crystal & symmetry & theory & volume of the unit cell [Å³] & number of formula units Z & volume per atom [Å³] \\
\hline
NaBGeO4 & I-4 & PBEsol & 161.0 & 2 & 11.50 \\